First-principles data

| Crystal | Symmetry | Method | Unscreened free-electron (Drude) plasma energy [eV] | Minimum unscreened ħω_p over polarizations [eV] | Lowest plasmon energy [eV] | Plasmonic FOM (−Re ε/Im ε) at 633 nm | Opaque-surface solar absorptance α_sol [%] | Luminous transmittance of a 10 nm thick film [%] |
|---|---|---|---|---|---|---|---|---|
| rhombohedral NbV2Mo2 | R-3m | r²SCAN | 5.28 | 5.22 | 11.08 | 0.11 | 33 | 15 |